DFT results

According to PBEsol+DMFT, NiAgI4 (space group C2, monoclinic) has a coefficient of the T-linear term in the electronic heat capacity of 25.524 mJ/(mol K²).

According to r2SCAN+rVV10, SnZnBa2Te5 (space group Cmc21, orthorhombic) has an energy above the convex hull of 72 meV atom⁻¹, a cohesive energy E_c of 3.53 eV per atom, a DOS(E_F) of 0.19 per eV per atom, a band-structure Sommerfeld coefficient γ_band of 4.05 mJ/(mol K²), a volumetric mass density of 5.83 g/cc and a formation energy with SOC of -1.067 eV per atom.

According to r2SCAN+rVV10, K2Sb4S7 (space group C2/c) has a Cv (T = 50 K) of 116 J/(mol K), a Cv (T = 100 K) of 208 J/(mol K), a Cv (T = 200 K) of 281 J/(mol K), a Cv (T = 298 K) of 303 J/(mol K), a Cv (T = 600 K) of 318 J/(mol K) and a Cv (T = 1000 K) of 322 J/(mol K).

According to r2SCAN meta-GGA, AgCaAs (space group P-62m, hexagonal) has an energy above the convex hull of 0.0 meV atom⁻¹, a cohesive energy E_c of 3.51 eV per atom, a DOS(E_F) of 0.003 per eV per atom, a band-structure Sommerfeld coefficient γ_band of 0.024 mJ/(mol K²) and a volumetric mass density of 5.77 g/cc.